First-principles data

r2SCAN run on tetragonal Nb2RuSi2 (space group P4/mbm, no. 127) finished: ΔE_hull = 56 meV per atom, cohesive energy (E_coh) = 6.36 eV per atom, density of states at the Fermi energy = 0.18 per eV per atom, unrenormalized Sommerfeld coefficient γ0 = 2.15 mJ/(mol K²), density ρ = 7.53 g/cm3